Simulation summary

Co<sub>3</sub>GaGe<sub>2</sub> (space group P6/mmm, no. 191) was studied in r2SCAN meta-GGA, where its energy above hull equals 10 meV/atom, its cohesive energy equals 4.25 eV/atom, its states at Fermi level equals 0.34 per eV per atom, its unenhanced Sommerfeld coefficient equals 4.86 mJ/(mol K²) and its density equals 7.90 g/cm³.

Within r2SCAN meta-GGA, Cr<sub>2</sub>Ni<sub>3</sub>Pt<sub>3</sub> (space group Pmmm, no. 47) is found to have an energy above hull of 79 meV/atom, a cohesive energy of 4.95 eV/atom, a states at Fermi level of 1.13 per eV per atom, an unenhanced Sommerfeld coefficient of 21.28 mJ/(mol K²), a density of 13.73 g/cm³ and a formation energy with spin-orbit coupling of -0.199 eV/atom.

Ti<sub>5</sub>In<sub>2</sub>Bi (space group I4/mmm, no. 139) was studied in PBEsol+DMFT, where its electronic heat capacity coefficient γ equals 21.864 mJ/(mol K²).

Within r2SCAN+rVV10, Y<sub>3</sub>Te<sub>2</sub>S<sub>2</sub> (space group C2/m, no. 12) is found to have an energy above hull of 32 meV/atom, a cohesive energy of 5.48 eV/atom, a states at Fermi level of 0.26 per eV per atom, an unenhanced Sommerfeld coefficient of 4.20 mJ/(mol K²), a density of 5.04 g/cm³ and a formation energy with spin-orbit coupling of -2.022 eV/atom.

amorphous C<sub>85</sub>Si<sub>15</sub> (ρ = 2.106 g/cm³) was studied in r2SCAN+rVV10 (remark: a learned potential made the glass), where its vibrational entropy at 300 K equals 0.995 k_B per atom and its zero-point energy equals 141 meV/atom.

MgRuP (space group P-62m, no. 189) was studied in r2SCAN meta-GGA, where its energy above hull equals 43 meV/atom, its cohesive energy equals 4.45 eV/atom, its states at Fermi level equals 0.28 per eV per atom, its unenhanced Sommerfeld coefficient equals 1.95 mJ/(mol K²) and its density equals 6.12 g/cm³.

LaV<sub>2</sub> (space group P6/mmm, no. 191) was studied in PBEsol+DMFT (remark: not the ground state), where its electronic heat capacity coefficient γ equals 18.444 mJ/(mol K²).

Within r2SCAN+rVV10, amorphous 60.5SiO<sub>2</sub>–16.3Al<sub>2</sub>O<sub>3</sub>–23.3GeO<sub>2</sub> (mol%) (remark: a learned potential made the glass) is found to have a vibrational entropy at 300 K of 1.83 k_B per atom and a zero-point energy of 95.8 meV/atom.

When Sr5Bi3 (P63/mcm) is measured, the density is 5.77 g/cm³ (Mn5Si3 type, X-ray diffraction). Sr5Bi3 (space group P63/mcm) was studied in r2SCAN+rVV10, where its energy above hull equals 0.0 meV/atom, its cohesive energy equals 3.27 eV/atom, its states at Fermi level equals 0.05 per eV per atom, its unenhanced Sommerfeld coefficient equals 0.96 mJ/(mol K²), its density equals 5.84 g/cm³ and its formation energy with spin-orbit coupling equals -1.074 eV/atom.

Ca<sub>2</sub>ScNi<sub>9</sub> (space group R-3m, no. 166) was studied in r2SCAN meta-GGA, where its energy above hull equals 32 meV/atom, its cohesive energy equals 4.35 eV/atom, its states at Fermi level equals 0.65 per eV per atom, its unenhanced Sommerfeld coefficient equals 18.2 mJ/(mol K²) and its density equals 6.60 g/cm³.

Within r2SCAN+rVV10, La4PTeS2 (space group P2/m) is found to have an energy above hull of 43 meV/atom, a cohesive energy of 5.79 eV/atom, a states at Fermi level of 0.44 per eV per atom, an unenhanced Sommerfeld coefficient of 8.24 mJ/(mol K²), a density of 5.79 g/cm³ and a formation energy with spin-orbit coupling of -2.147 eV/atom.

Within PBEsol+DMFT, FeCoSi<sub>2</sub> (space group P4/mmm, no. 123) is found to have an electronic heat capacity coefficient γ of 13.904 mJ/(mol K²).

Within r2SCAN meta-GGA, ScTiAg (space group Cmcm, no. 63) is found to have an energy above hull of 105 meV/atom, a cohesive energy of 3.93 eV/atom, a states at Fermi level of 0.80 per eV per atom, an unenhanced Sommerfeld coefficient of 5.67 mJ/(mol K²) and a density of 5.85 g/cm³.

LiAg5Br8 (space group I-4) was studied in r2SCAN+rVV10, where its energy above hull equals 22 meV/atom, its cohesive energy equals 2.65 eV/atom, its states at Fermi level equals 0.60 per eV per atom, its unenhanced Sommerfeld coefficient equals 19.9 mJ/(mol K²) and its density equals 5.63 g/cm³.

Within r2SCAN meta-GGA, Cu<sub>3</sub>MnSe<sub>2</sub>S<sub>2</sub> (space group C2, no. 5) is found to have an isochoric heat capacity (50 K) of 66.4 J/(mol K), an isochoric heat capacity (100 K) of 124.0 J/(mol K), an isochoric heat capacity (200 K) of 172.0 J/(mol K), an isochoric heat capacity (298 K) of 185.6 J/(mol K), an isochoric heat capacity (600 K) of 196.0 J/(mol K) and an isochoric heat capacity (1000 K) of 198.4 J/(mol K).

CaAs (space group P6<sub>3</sub>/mmc, no. 194) was studied in r2SCAN+rVV10, where its cohesive energy equals 3.90 eV/atom, its states at Fermi level equals 0.23 per eV per atom, its unenhanced Sommerfeld coefficient equals 1.08 mJ/(mol K²) and its density equals 3.71 g/cm³.